Calculated properties

Ag1 P1 S4 Zn1 (#33); r2SCAN meta-GGA; electron effective mass along b: 0.95 m₀; electron effective mass along c: 1.4 m₀; conduction-band effective mass along a: 1.4 m₀